First-principles data

Q: What does BEEF-vdW give for Pd3TeSe5 (P3m1) (same cell size and shape as Pt3TeSe5)?
A: The calculated band gap E_g is 0.00 eV.

Task: estimate the r²SCAN+rVV10 result for BaBi2 (P2_1/m).
Answer: maximum ρλ over the transport axes 274 ×10⁻¹⁶ Ω m²

Task: estimate the r²SCAN result for an YZr4N5(310) slab (I4/m).
Answer: E_surf 1.48 J m⁻²

Q: What does MS-PBEl give for Ge7Si (Cm)?
A: The calculated E_g^dir is 0.519 eV.

Q: What does r²SCAN+SOC give for mobile electrons in rocksalt ScBi (Fm-3m) (remark: The undoped crystal's own electrons and holes change the coefficient by 10 μV/K or more up to 10²¹ per cm³ at 300 K, up to 10²¹ at 600 K and up to 10²¹ at 900 K, and the second set's often at heavier doping and lower temperature too. Those values hang on the overlap, and on giving electrons and holes the same relaxation time. r2SCAN can close a real gap. HSE06 gives these bands no gap)?
A: The S at carrier concentration 1e+18 cm⁻³ and T = 600 K is -11 μV/K, the S at carrier concentration 1e+19 cm⁻³ and T = 600 K is -11 μV/K, the S at carrier concentration 1e+20 cm⁻³ and T = 600 K is -11 μV/K and the S at carrier concentration 1e+21 cm⁻³ and T = 600 K is -14 μV/K.

Task: estimate the r²SCAN with HSE06 band edges result for Se on P's site in B6P (R-3m) (in the growth that favours it most) (remark: further charges may be stable).
Answer: ΔH_f (E_F = E_VBM + E_g/2) 0.32 eV

Task: estimate the r²SCAN+rVV10 result for CsAgThTe3 (Cmcm).
Answer: formation energy from the elements -1.21 eV per atom

Task: estimate the MACE-MPA-0 (machine-learned potential) result for Sr2ScAuO6 (Fm-3m).
Answer: lowest zone-center optical phonon frequency (negative if imaginary) -138.3 cm⁻¹

Task: estimate the PET-MAD-S 1.6 (machine-learned potential) result for MgCuSb (P6_3/mmc).
Answer: formation energy from the elements -0.15 eV per atom

Q: What does GGA-PBEsol give for MgN6 (Fddd)?
A: The lowest zone-center optical phonon frequency (negative if imaginary) is 20.88 cm⁻¹, the average high-frequency dielectric constant is 2.254 and the direction-averaged n(0) is 1.501.

Task: estimate the r²SCAN+U result for Rb4SrMn3F12 (Im-3m).
Answer: magnetic moment per atom 0.00 Bohr magnetons per atom

Q: What does GGA-PBEsol give for Ti2Ir (I4/mcm) (same cell size and shape as Zr2Ir)?
A: The lowest zone-center optical phonon frequency (negative if imaginary) is 71.00 cm⁻¹.

Task: estimate the r²SCAN result for NiZr3S6 (R-3) (remark: metallic, and in good metals electrons carry most of the heat).
Answer: bulk modulus divided by modulus of rigidity 1.77, speed of longitudinal sound waves 5.22 km/s, shear sound velocity 2.96 km/s, average sound speed v_avg 3.29 km/s, Θ_D 363 K and κ_ph,min 0.85 W/m·K

Q: What does HSE give for a silicon-on-hafnium antisite (Si_Hf) in amorphous HfSiO4 (remark: this method failed its lab check; a learned potential made the glass; the carrier often lies away from the defect)?
A: The site-to-site standard deviation of the ε(+1/0) transition level relative to the valence band maximum is 0.12 eV, the site-to-site standard deviation of the ε(0/-1) transition level relative to the valence band maximum is 0.27 eV and the site-to-site standard deviation of the ε(-1/-2) transition level relative to the valence band maximum is 0.51 eV.

Q: What does r²SCAN+rVV10 give for ζ-Fe2N-type W2C (010) on a hexagonal BeO (10-10) substrate (remark: this method failed a lab check: work of separation)?
A: The work of separation per unit area is 1.52 J m⁻².

Q: What does r²SCAN give for Ni9SnSb2 (P4/mmm)?
A: The bulk modulus B_0 is 188 GPa.